DFT results

MgSi2O5 (space group #55) by DFT (r2SCAN) -> net magnetisation per formula unit 0.00 μ_B